DFT results

r²SCAN run on Y₂NiAlGe₅ (yttrium nickel aluminum germanide) (#38) finished: volume of the unit cell = 345.8 Å³, number of formula units Z = 2
GGA-PBE run on zinc-blende SiSn finished: unit cell volume = 223.0 Å³, number of formula units Z = 4
GGA-PBEsol run on MnCoPtGa intermetallic (#216) finished: unit-cell volume = 207.9 Å³, number of formula units Z = 4, volume per atom = 12.99 Å³
rev-vdW-DF2 run on SrAuSi₃ (strontium gold silicide) (#107) finished: conventional cell volume (10 atoms) = 194.9 Å³, volume per atom = 19.49 Å³
GGA-PBEsol run on CaB₂Se₄ (#87) finished: conventional cell volume (Z = 2) = 294.0 Å³
r2SCAN+rVV10 run on Nb₅V intermetallic (#65) finished: conventional cell volume = 205.8 Å³, number of formula units Z = 2
GGA-PBE run on ZrTiSi₂ (zirconium titanium silicide) (#31) finished: volume of the conventional unit cell = 130.8 Å³, number of formula units Z = 2
MACE-MPA-0 (machine-learned potential) run on CoNi3B2 (Fmm2) finished: volume of the conventional unit cell = 210.0 Å³, number of atoms in the cell = 24
GGA-PBEsol run on Mn₃Ni₂ intermetallic (#123) (remark: doubtful) finished: cell volume V = 115.8 Å³, number of atoms in the cell = 10
PET-OMat-S (machine-learned potential) run on CuHgSSe (#156) finished: unit cell volume = 188.6 Å³, number of atoms in the cell = 8
r2SCAN+U run on Sr₃CaCu₄O₈ (strontium calcium copper oxide) (#47) finished: unit cell volume (16 atoms) = 205.4 Å³
r²SCAN run on NpNi₄Pt intermetallic (#216) finished: cell volume (Z = 4) = 325.7 Å³
r²SCAN run on Ge₃Te₄ (#166) finished: cell volume V (hexagonal axes) = 589.5 Å³, number of formula units Z = 3
MACE-MPA-0 (machine-learned potential) run on Fe5Pt (P-3m1) finished: conventional cell volume = 76.94 Å³, number of atoms in the cell = 6
r²SCAN run on TaVAl₂ intermetallic (#123) finished: conventional cell volume (Z = 1) = 61.76 Å³
GGA-PBE run on Li₁₂Cl₉I₂Br (#12) finished: unit-cell volume (48 atoms) = 916.3 Å³
r²SCAN run on Cd₄MgCeBa₃LiAs₇ (#6) finished: volume of the unit cell (34 atoms) = 935.3 Å³, volume per atom = 27.51 Å³
Stillinger-Weber (force field) run on Hg₃Zn₂Se₅ (mercury zinc selenide) (#160) finished: unit cell volume (hexagonal axes) = 774.2 Å³, number of formula units Z = 3
r²SCAN run on LaFeGeH (P4/nmm) finished: cell volume (Z = 2) = 136.8 Å³, volume per atom = 17.10 Å³
r2SCAN+SOC run on BaPt₂Cu₂ intermetallic (#139) finished: cell volume = 198.1 Å³, number of formula units Z = 2
PBE+D3(BJ) run on Hg₂PBr (#160) finished: conventional cell volume (hexagonal axes) = 357.8 Å³, number of atoms in the cell = 12
r²SCAN run on ThRu3C (Pm-3m) finished: unit cell volume (Z = 1) = 74.60 Å³, volume per atom = 14.92 Å³
GGA-PBEsol run on PdBaAsO₆ (#149) finished: unit-cell volume (Z = 1) = 127.9 Å³
r2SCAN+rVV10 run on C₈H₁₂Cl₃N₅Os (#15) finished: unit-cell volume (116 atoms) = 1278 Å³
r²SCAN run on Ti₂CuH₂ (titanium copper hydride) (#139) finished: volume of the unit cell (Z = 2) = 100.5 Å³
N12 run on MnFe₂ZnN (manganese iron zinc nitride) (#123) finished: cell volume (5 atoms) = 51.06 Å³
r2SCAN+rVV10 run on AcIr₂In₂ intermetallic (#129) finished: volume of the conventional unit cell = 226.3 Å³, number of formula units Z = 2
RPBE run on Pb₂ZrHfO₆ (lead zirconium hafnium oxide) (#99) finished: unit-cell volume = 151.3 Å³, number of formula units Z = 1
r²SCAN run on PbSnNaKBr₆ (#146) finished: cell volume V (hexagonal axes, 30 atoms) = 1073 Å³
GGA-PBEsol run on HfV₃P₂ (hafnium vanadium phosphide) (#107) finished: volume of the conventional unit cell = 163.8 Å³, number of atoms in the cell = 12, volume per atom = 13.65 Å³
r²SCAN run on monoclinic WO3 (P21/c) finished: conventional cell volume = 435.4 Å³, number of atoms in the cell = 32
optB88-vdW run on SiGe (#194) finished: volume of the conventional unit cell (4 atoms) = 76.73 Å³